Calculated properties

With r²SCAN+rVV10, we obtain for the (001) surface of Cu2HgSnTe4 (space group I-42m) a surface ionization energy of 4.80 eV. With r²SCAN, we obtain for the (001) surface plane of Sr2CuGaO3S (space group P4/nmm, No. 129) (terminated by O over Sr, from the bulk band edges) a surface ionization energy of 2.75 eV. With r²SCAN, we obtain for the (110) surface plane of barium gadolinium niobate (space group I4/m, No. 87) (terminated by O over GdNbO2, from the bulk band edges) a surface ionization energy of 5.51 eV. Calculations on the (110) surface plane of Pb6S5Te (space group P2/m, No. 10) (3.7 Å thick) with HSEsol+SOC yield a surface ionization energy of 4.72 eV. With HSE, we obtain for the (011) surface of C6H12Ga4O18P6 (space group P-1) (ending in half a plane of O over O, P, H, GaHO, half a plane of O and C, from the bulk band edges) a surface ionization energy of 11.38 eV. Calculations on the (311) surface of spinel MgIn2O4 (space group Fd-3m) (ending in half a plane of In over 3 O, from the bulk band edges) with HSE yield a surface ionization energy of 7.19 eV. Calculations on the (001) surface plane of titanium diselenide (space group Fd-3m, No. 227) (7.5 Å thick) with HSE yield a surface ionization energy of 5.81 eV. Calculations on the (100) surface plane of magnesium indium sulfide (space group Fd-3m, No. 227) with r²SCAN+rVV10 yield a surface ionization energy of 6.14 eV. With r²SCAN, we obtain for the (100) surface plane of SrTm2S4 (space group Pnma, No. 62) (terminated by Sr over S, from the bulk band edges) (remark: 4f levels left out) a surface ionization energy of 4.85 eV. Calculations on the (11-20) surface plane of RbLuO2 (space group P63/mmc, No. 194) (5.1 Å thick) with HSE yield a surface ionization energy of 3.57 eV. Calculations on the (10-1) surface plane of Cr(SO4)F (space group C2/c, No. 15) (terminated by O over CrSO2F, from the bulk band edges) with HSE yield a surface ionization energy of 9.28 eV. With r²SCAN, we obtain for the (10-11) surface of Sr6GaN5 (space group P63/mcm) (ending in GaN over Sr, from the bulk band edges) a surface ionization energy of 2.72 eV. With r²SCAN, we obtain for the (001) surface plane of AuVO4 (space group P4/n, No. 85) a surface ionization energy of 7.69 eV. With optB86b-vdW, we obtain for a two-dimensional structure of nickel diselenide (space group P-3m1, No. 164) (1L) a surface ionization energy of 5.08 eV. Calculations on the (0001) surface plane of Y2AgCuO4 (space group P-6m2, No. 187) (terminated by a half-occupied layer of Ag over O, from the bulk band edges) with r²SCAN yield a surface ionization energy of 3.73 eV. Calculations on the (100) surface plane of lithium cuprate (space group C2/m, No. 12) (terminated by Li over O, from the bulk band edges) with r²SCAN yield a surface ionization energy of 4.36 eV. With r²SCAN, we obtain for the (001) surface plane of Li3Ba2NbN4 (space group C2/c, No. 15) (14.3 Å thick) a surface ionization energy of 3.06 eV. Calculations on the (101) surface of Sr2Cu2CoO2Se2 (space group I4/mmm) (ending in half a plane of Sr over O, from the bulk band edges) with r²SCAN yield a surface ionization energy of 2.57 eV. Calculations on the (101) surface plane of strontium gallium tantalate (space group I4/m, No. 87) (terminated by a half-occupied layer of Ga over O, from the bulk band edges) with r²SCAN yield a surface ionization energy of 5.06 eV. Calculations on the (100) surface plane of melilite-type Be2Y2SiO7 (10.9 Å thick) with GGA-PBEsol yield a surface ionization energy of 5.85 eV. Calculations on the (100) surface of In8As7P (space group F-43m) (ending in half a plane of In over 4 As, from the bulk band edges) with r²SCAN+rVV10 yield a surface ionization energy of 4.76 eV. With r²SCAN, we obtain for the (100) surface plane of CoCr2Se4 (space group C2/m, No. 12) (terminated by a half-occupied layer of Co over Se, from the bulk band edges) a surface ionization energy of 4.37 eV. With HSE, we obtain for the (110) surface plane of potassium ozonide (space group I4/mcm, No. 140) (terminated by a half-occupied layer of K over O, from the bulk band edges) a surface ionization energy of 5.39 eV. Calculations on the (20-1) surface plane of monoclinic perovskite bismuth scandate (terminated by a half-occupied layer of Sc over Bi, from the bulk band edges) with HSE yield a surface ionization energy of 5.45 eV.